Calculated properties

With PBEsol, we obtain for SrTa₂O₆ (strontium metatantalate) (P4/mmm) (ε_biax = +2% in the (001) plane) (remark: doubtful) a CBM effective mass of 0.41 m_e.
With r2SCAN+U, we obtain for NaSr2CrF8 (P21/c) a CBM effective mass of 37.00 m_e.